Computed values

r2SCAN+rVV10 gives CrGaS3 in #36 a volume of the unit cell of 384.6 Å³ and a number of atoms in the cell of 20.

DFT-r2SCAN predicts that Cr2NiAu3Pd2 in #69 has a cell volume of 490.1 Å³ and a number of formula units Z of 4.

HSE12 gives BaSr2Cu3O6 in #12 a volume of the unit cell (24 atoms) of 330.7 Å³.

PET-OMAD-S (machine-learned potential) predicts that rock salt CsCl has a unit cell volume of 326.9 Å³ and a number of atoms in the cell of 8.

DFT-r2SCAN predicts that LaYO3 in #161 has a volume of the unit cell (hexagonal axes, Z = 6) of 472.2 Å³ and a volume per atom of 15.74 Å³.

DFT-PBEsol predicts that Ni3AgCu2Sb2 in #160 has a conventional cell volume (hexagonal axes, 24 atoms) of 338.4 Å³ and a volume per atom of 14.10 Å³.

TPSS gives FrNaHgS2 in #119 a cell volume of 294.9 Å³ and a number of atoms in the cell of 10.

rev-vdW-DF2 predicts that brucite-type H2CoO2 has a volume of the unit cell of 38.59 Å³ and a number of atoms in the cell of 5.

rigid-ion Morse (force field) predicts that SnSiO4 in #65 has a cell volume of 121.0 Å³ and a number of formula units Z of 2.

DFT-PBEsol gives Mg2Ti2Pd in #139 a volume of the conventional unit cell of 177.3 Å³ and a number of atoms in the cell of 10.

DFT (LDA) gives Hg2Cd2SeTe3 in Pmmm a volume of the unit cell (8 atoms) of 204.6 Å³ and a volume per atom of 25.57 Å³.

rVV10 gives 3R-NbSe2 in R3m a unit cell volume (hexagonal axes) of 205.3 Å³ and a number of formula units Z of 3.

PET-MAD-S 1.6+D3(BJ) (machine-learned potential) predicts that Ge3Si3N8 in #166 has a unit cell volume (hexagonal axes) of 373.8 Å³ and a number of atoms in the cell of 42.

SevenNet-0 (machine-learned potential) gives LuZnGa2 in #123 a unit cell volume (4 atoms) of 74.10 Å³.

DFT-r2SCAN gives Co7Pt in #225 a conventional cell volume of 370.2 Å³ and a number of formula units Z of 4.

PET-OMAD-S (machine-learned potential) predicts that BeCu2SiSe4 in #121 has a unit cell volume of 309.4 Å³, a number of atoms in the cell of 16 and a volume per atom of 19.34 Å³.

Stillinger-Weber (force field) predicts that Zn8Se4TeS3 in #160 has a unit cell volume (hexagonal axes) of 1079 Å³ and a number of formula units Z of 3.

DFT (LDA) gives CuIn2AsTe2 in #119 a unit cell volume of 340.5 Å³ and a number of atoms in the cell of 12.

MACE-MPA-0 (machine-learned potential) predicts that antifluorite Na2Se has a unit-cell volume (Z = 4) of 320.5 Å³.

PET-OMAD-S (machine-learned potential) gives CaCl2 in Pbcn a unit cell volume of 323.9 Å³, a number of formula units Z of 4 and a volume per atom of 26.99 Å³.

PET-OMat-S (machine-learned potential) gives In6AsSb5 in #25 a unit-cell volume (Z = 1) of 423.9 Å³.

DFT-r2SCAN gives In3As2Sb in #31 a unit-cell volume of 367.7 Å³, a number of formula units Z of 2 and a volume per atom of 30.64 Å³.

DFT-r2SCAN gives ScInTeO6 in #149 a volume of the unit cell (9 atoms) of 108.7 Å³ and a volume per atom of 12.08 Å³.

DFT-PBEsol gives Pb2ZrTiO6 in Pmm2 a conventional cell volume of 135.4 Å³ and a number of atoms in the cell of 10.

DFT-r2SCAN gives SnTaS2 in #194 a volume of the unit cell (8 atoms) of 168.2 Å³.

HSE03 predicts that Ti2Pt in #139 has a unit cell volume of 94.72 Å³ and a number of formula units Z of 2.

SevenNet-0 (machine-learned potential) predicts that CoCuGeSi in #31 has a conventional cell volume of 106.1 Å³ and a number of formula units Z of 2.

DFT-r2SCAN predicts that Sc7Ta2N7 in #160 has a unit cell volume (hexagonal axes, Z = 3) of 594.2 Å³.

DFT-r2SCAN gives Ta4GeSi in P4/mcc a volume of the conventional unit cell of 196.5 Å³ and a number of formula units Z of 2.

r2SCAN+rVV10 predicts that Rb2ZrPdAs2 in #137 has a unit-cell volume of 321.5 Å³ and a number of atoms in the cell of 12.

DFT-r2SCAN gives BP in P63/mmc a conventional cell volume of 75.16 Å³ and a number of formula units Z of 2.

MACE-MPA-0 (machine-learned potential) gives ZnMg in #166 a unit cell volume (hexagonal axes) of 229.3 Å³, a number of atoms in the cell of 12 and a volume per atom of 19.11 Å³.